DFT results

intermetallic La$_{3}$Ir$_{2}$Sn$_{4}$ in C2/m, monoclinic was studied in r²SCAN, where its plasma frequency equals 2.54 eV, its root-mean-square Fermi velocity equals 3.55 ×10⁵ m/s, its electrical resistivity times electron MFP equals 29.5 ×10⁻¹⁶ Ω m², its minimum plasma frequency equals 1.85 eV, its largest principal value of ω$_{p}$ equals 2.95 eV and its product of resistivity and electron mean free path along the most favourable axis equals 22.1 ×10⁻¹⁶ Ω m².

Ba2Pt4AgGe3 in P-4m2 was studied in r²SCAN, where its plasma frequency equals 4.09 eV, its root-mean-square Fermi velocity equals 5.24 ×10⁵ m/s, its electrical resistivity times electron MFP equals 16.0 ×10⁻¹⁶ Ω m², its minimum plasma frequency equals 2.96 eV, its largest principal value of ω$_{p}$ equals 4.55 eV and its product of resistivity and electron mean free path along the most favourable axis equals 12.8 ×10⁻¹⁶ Ω m².

Within r²SCAN, intermetallic LaNiCu$_{11}$ in C2/m, monoclinic is found to have a plasma frequency of 4.10 eV, a root-mean-square Fermi velocity of 4.84 ×10⁵ m/s, an electrical resistivity times electron MFP of 15.4 ×10⁻¹⁶ Ω m², a minimum plasma frequency of 3.35 eV, a largest principal value of ω$_{p}$ of 4.44 eV and a product of resistivity and electron mean free path along the most favourable axis of 13.5 ×10⁻¹⁶ Ω m².

Sc$_{4}$GeBr$_{6}$ in Pbam, orthorhombic was studied in r2SCAN+rVV10, where its plasma frequency equals 1.72 eV, its root-mean-square Fermi velocity equals 2.84 ×10⁵ m/s, its electrical resistivity times electron MFP equals 50.3 ×10⁻¹⁶ Ω m², its minimum plasma frequency equals 0.54 eV, its largest principal value of ω$_{p}$ equals 2.88 eV and its product of resistivity and electron mean free path along the most favourable axis equals 18.7 ×10⁻¹⁶ Ω m².

Ti6GeSb2 in P-62m was studied in r²SCAN, where its plasma frequency equals 1.48 eV, its root-mean-square Fermi velocity equals 2.10 ×10⁵ m/s, its electrical resistivity times electron MFP equals 48.6 ×10⁻¹⁶ Ω m², its minimum plasma frequency equals 1.43 eV, its largest principal value of ω$_{p}$ equals 1.59 eV and its product of resistivity and electron mean free path along the most favourable axis equals 40.2 ×10⁻¹⁶ Ω m².

Ti3AlB4 in Pmmm was studied in r²SCAN, where its plasma frequency equals 3.20 eV, its root-mean-square Fermi velocity equals 3.43 ×10⁵ m/s, its electrical resistivity times electron MFP equals 18.1 ×10⁻¹⁶ Ω m², its minimum plasma frequency equals 2.59 eV, its largest principal value of ω$_{p}$ equals 3.66 eV and its product of resistivity and electron mean free path along the most favourable axis equals 15.5 ×10⁻¹⁶ Ω m².

intermetallic Ca$_{6}$PtAg$_{5}$ in Cmmm, orthorhombic was studied in r²SCAN, where its plasma frequency equals 5.41 eV, its root-mean-square Fermi velocity equals 6.09 ×10⁵ m/s, its electrical resistivity times electron MFP equals 11.4 ×10⁻¹⁶ Ω m², its minimum plasma frequency equals 5.37 eV, its largest principal value of ω$_{p}$ equals 5.47 eV and its product of resistivity and electron mean free path along the most favourable axis equals 11.2 ×10⁻¹⁶ Ω m².

Y3AlC3 in Pmma was studied in r2SCAN+rVV10, where its plasma frequency equals 3.28 eV, its root-mean-square Fermi velocity equals 5.07 ×10⁵ m/s, its electrical resistivity times electron MFP equals 24.5 ×10⁻¹⁶ Ω m², its minimum plasma frequency equals 2.33 eV, its largest principal value of ω$_{p}$ equals 3.78 eV and its product of resistivity and electron mean free path along the most favourable axis equals 19.4 ×10⁻¹⁶ Ω m².

Within r²SCAN, intermetallic Sr$_{3}$Ga$_{4}$Sn$_{4}$ in Immm, orthorhombic is found to have a plasma frequency of 3.98 eV, a root-mean-square Fermi velocity of 7.46 ×10⁵ m/s, an electrical resistivity times electron MFP of 26.7 ×10⁻¹⁶ Ω m², a minimum plasma frequency of 1.23 eV, a largest principal value of ω$_{p}$ of 4.99 eV and a product of resistivity and electron mean free path along the most favourable axis of 17.0 ×10⁻¹⁶ Ω m².

intermetallic CaAgAu$_{4}$ in F-43m, cubic was studied in r²SCAN, where its plasma frequency equals 5.01 eV, its root-mean-square Fermi velocity equals 8.42 ×10⁵ m/s and its electrical resistivity times electron MFP equals 17.5 ×10⁻¹⁶ Ω m².

Within r²SCAN, the yttrium copper silicide YCu$_{4}$Si$_{3}$ in P4/mmm, tetragonal is found to have a plasma frequency of 6.05 eV, a root-mean-square Fermi velocity of 8.37 ×10⁵ m/s, an electrical resistivity times electron MFP of 11.9 ×10⁻¹⁶ Ω m², a minimum plasma frequency of 5.27 eV, a largest principal value of ω$_{p}$ of 6.40 eV and a product of resistivity and electron mean free path along the most favourable axis of 10.8 ×10⁻¹⁶ Ω m².

Within r²SCAN, La3AuC in P21/m is found to have a plasma frequency of 2.33 eV, a root-mean-square Fermi velocity of 2.52 ×10⁵ m/s, an electrical resistivity times electron MFP of 24.7 ×10⁻¹⁶ Ω m², a minimum plasma frequency of 2.20 eV, a largest principal value of ω$_{p}$ of 2.51 eV and a product of resistivity and electron mean free path along the most favourable axis of 22.1 ×10⁻¹⁶ Ω m².

Within r²SCAN, Cr2RuRh in Cm is found to have a plasma frequency of 4.99 eV, a root-mean-square Fermi velocity of 4.24 ×10⁵ m/s, an electrical resistivity times electron MFP of 9.01 ×10⁻¹⁶ Ω m², a minimum plasma frequency of 3.10 eV, a largest principal value of ω$_{p}$ of 6.65 eV and a product of resistivity and electron mean free path along the most favourable axis of 5.35 ×10⁻¹⁶ Ω m².

Within r²SCAN, intermetallic La$_{3}$Ni$_{8}$Al in R3m, rhombohedral is found to have a plasma frequency of 2.27 eV, a root-mean-square Fermi velocity of 2.30 ×10⁵ m/s, an electrical resistivity times electron MFP of 23.4 ×10⁻¹⁶ Ω m², a minimum plasma frequency of 1.72 eV, a largest principal value of ω$_{p}$ of 2.50 eV and a product of resistivity and electron mean free path along the most favourable axis of 19.6 ×10⁻¹⁶ Ω m².

Within r²SCAN, intermetallic Hf$_{6}$Al$_{7}$ in R-3m, rhombohedral is found to have a plasma frequency of 2.32 eV, a root-mean-square Fermi velocity of 3.14 ×10⁵ m/s, an electrical resistivity times electron MFP of 30.6 ×10⁻¹⁶ Ω m², a minimum plasma frequency of 2.21 eV, a largest principal value of ω$_{p}$ of 2.54 eV and a product of resistivity and electron mean free path along the most favourable axis of 26.9 ×10⁻¹⁶ Ω m².

Ag4Au8In in Pmm2 was studied in r²SCAN, where its plasma frequency equals 6.52 eV, its root-mean-square Fermi velocity equals 10.5 ×10⁵ m/s, its electrical resistivity times electron MFP equals 12.6 ×10⁻¹⁶ Ω m², its minimum plasma frequency equals 5.58 eV, its largest principal value of ω$_{p}$ equals 7.40 eV and its product of resistivity and electron mean free path along the most favourable axis equals 9.46 ×10⁻¹⁶ Ω m².

the indium tin selenide In$_{3}$Sn$_{3}$Se$_{8}$ in R-3m, rhombohedral was studied in r2SCAN+rVV10, where its plasma frequency equals 2.25 eV, its root-mean-square Fermi velocity equals 3.30 ×10⁵ m/s, its electrical resistivity times electron MFP equals 35.8 ×10⁻¹⁶ Ω m², its minimum plasma frequency equals 2.01 eV, its largest principal value of ω$_{p}$ equals 2.68 eV and its product of resistivity and electron mean free path along the most favourable axis equals 26.8 ×10⁻¹⁶ Ω m².

the barium magnesium gold silicide Ba$_{2}$MgAu$_{6}$Si in R-3m, rhombohedral was studied in r²SCAN, where its plasma frequency equals 3.77 eV, its root-mean-square Fermi velocity equals 5.77 ×10⁵ m/s, its electrical resistivity times electron MFP equals 22.3 ×10⁻¹⁶ Ω m², its minimum plasma frequency equals 1.96 eV, its largest principal value of ω$_{p}$ equals 4.41 eV and its product of resistivity and electron mean free path along the most favourable axis equals 16.8 ×10⁻¹⁶ Ω m².

Within r²SCAN, intermetallic La$_{2}$Pt$_{3}$Zn$_{4}$In in P-4m2, tetragonal is found to have a plasma frequency of 4.44 eV, a root-mean-square Fermi velocity of 5.17 ×10⁵ m/s, an electrical resistivity times electron MFP of 13.7 ×10⁻¹⁶ Ω m², a minimum plasma frequency of 2.83 eV, a largest principal value of ω$_{p}$ of 5.06 eV and a product of resistivity and electron mean free path along the most favourable axis of 10.7 ×10⁻¹⁶ Ω m².

intermetallic LaNi$_{2}$Pt in R-3m, rhombohedral was studied in r²SCAN, where its plasma frequency equals 2.33 eV, its root-mean-square Fermi velocity equals 2.21 ×10⁵ m/s, its electrical resistivity times electron MFP equals 23.0 ×10⁻¹⁶ Ω m², its minimum plasma frequency equals 2.28 eV, its largest principal value of ω$_{p}$ equals 2.42 eV and its product of resistivity and electron mean free path along the most favourable axis equals 21.6 ×10⁻¹⁶ Ω m².

Within r²SCAN, CrNi3Sb4 in P-3m1 is found to have a plasma frequency of 4.69 eV, a root-mean-square Fermi velocity of 5.91 ×10⁵ m/s, an electrical resistivity times electron MFP of 14.3 ×10⁻¹⁶ Ω m², a minimum plasma frequency of 3.77 eV, a largest principal value of ω$_{p}$ of 5.08 eV and a product of resistivity and electron mean free path along the most favourable axis of 12.3 ×10⁻¹⁶ Ω m².

Within r²SCAN, Zr3Co6Ge2 in Im-3m is found to have a plasma frequency of 2.07 eV, a root-mean-square Fermi velocity of 1.73 ×10⁵ m/s, an electrical resistivity times electron MFP of 25.3 ×10⁻¹⁶ Ω m² and a current spin polarization of 27 %.

Within r²SCAN, Ba2Pt6SiAs in R-3m is found to have a plasma frequency of 3.63 eV, a root-mean-square Fermi velocity of 5.48 ×10⁵ m/s, an electrical resistivity times electron MFP of 21.8 ×10⁻¹⁶ Ω m², a minimum plasma frequency of 2.27 eV, a largest principal value of ω$_{p}$ of 4.14 eV and a product of resistivity and electron mean free path along the most favourable axis of 16.9 ×10⁻¹⁶ Ω m².

intermetallic YCu$_{5}$Al in Pnma, orthorhombic was studied in r²SCAN, where its plasma frequency equals 3.79 eV, its root-mean-square Fermi velocity equals 4.14 ×10⁵ m/s, its electrical resistivity times electron MFP equals 15.3 ×10⁻¹⁶ Ω m², its minimum plasma frequency equals 3.50 eV, its largest principal value of ω$_{p}$ equals 4.12 eV and its product of resistivity and electron mean free path along the most favourable axis equals 12.6 ×10⁻¹⁶ Ω m².

Hf2ZnSb in P21/m was studied in r²SCAN, where its plasma frequency equals 3.69 eV, its root-mean-square Fermi velocity equals 4.92 ×10⁵ m/s, its electrical resistivity times electron MFP equals 18.6 ×10⁻¹⁶ Ω m², its minimum plasma frequency equals 2.75 eV, its largest principal value of ω$_{p}$ equals 4.56 eV and its product of resistivity and electron mean free path along the most favourable axis equals 12.3 ×10⁻¹⁶ Ω m².

intermetallic Sc$_{6}$FeIn$_{2}$ in P-62m, hexagonal was studied in r²SCAN, where its plasma frequency equals 2.54 eV, its root-mean-square Fermi velocity equals 3.19 ×10⁵ m/s, its electrical resistivity times electron MFP equals 27.4 ×10⁻¹⁶ Ω m², its minimum plasma frequency equals 1.33 eV, its largest principal value of ω$_{p}$ equals 3.97 eV and its product of resistivity and electron mean free path along the most favourable axis equals 12.4 ×10⁻¹⁶ Ω m².

Within r²SCAN, intermetallic La$_{3}$Co$_{4}$Al$_{2}$ in C2/m, monoclinic is found to have a plasma frequency of 2.69 eV, a root-mean-square Fermi velocity of 3.04 ×10⁵ m/s, an electrical resistivity times electron MFP of 22.8 ×10⁻¹⁶ Ω m², a minimum plasma frequency of 2.04 eV, a largest principal value of ω$_{p}$ of 3.33 eV and a product of resistivity and electron mean free path along the most favourable axis of 15.1 ×10⁻¹⁶ Ω m².

Within r²SCAN, intermetallic TaV$_{3}$Mo$_{6}$ in P-1, triclinic is found to have a plasma frequency of 5.76 eV, a root-mean-square Fermi velocity of 5.71 ×10⁵ m/s, an electrical resistivity times electron MFP of 9.29 ×10⁻¹⁶ Ω m², a minimum plasma frequency of 5.12 eV, a largest principal value of ω$_{p}$ of 6.80 eV and a product of resistivity and electron mean free path along the most favourable axis of 6.89 ×10⁻¹⁶ Ω m².

FeCuGe in P4/nmm was studied in r²SCAN, where its plasma frequency equals 5.89 eV, its root-mean-square Fermi velocity equals 6.06 ×10⁵ m/s, its electrical resistivity times electron MFP equals 9.59 ×10⁻¹⁶ Ω m², its minimum plasma frequency equals 5.45 eV, its largest principal value of ω$_{p}$ equals 6.10 eV and its product of resistivity and electron mean free path along the most favourable axis equals 8.68 ×10⁻¹⁶ Ω m².

Within r²SCAN, intermetallic Zr$_{4}$Co$_{2}$In$_{4}$Sn in P2/m, monoclinic is found to have a plasma frequency of 2.31 eV, a root-mean-square Fermi velocity of 3.90 ×10⁵ m/s, an electrical resistivity times electron MFP of 37.9 ×10⁻¹⁶ Ω m², a minimum plasma frequency of 1.66 eV, a largest principal value of ω$_{p}$ of 3.20 eV and a product of resistivity and electron mean free path along the most favourable axis of 20.6 ×10⁻¹⁶ Ω m².

Within r²SCAN, intermetallic Ba$_{2}$MgIn$_{3}$Al$_{4}$ in P-4m2, tetragonal is found to have a plasma frequency of 3.31 eV, a root-mean-square Fermi velocity of 6.76 ×10⁵ m/s, an electrical resistivity times electron MFP of 32.7 ×10⁻¹⁶ Ω m², a minimum plasma frequency of 1.53 eV, a largest principal value of ω$_{p}$ of 3.91 eV and a product of resistivity and electron mean free path along the most favourable axis of 24.1 ×10⁻¹⁶ Ω m².

Within r²SCAN, intermetallic MgPt$_{5}$ in Cmmm, orthorhombic is found to have a plasma frequency of 4.76 eV, a root-mean-square Fermi velocity of 4.24 ×10⁵ m/s, an electrical resistivity times electron MFP of 10.5 ×10⁻¹⁶ Ω m², a minimum plasma frequency of 3.80 eV, a largest principal value of ω$_{p}$ of 5.20 eV and a product of resistivity and electron mean free path along the most favourable axis of 8.65 ×10⁻¹⁶ Ω m².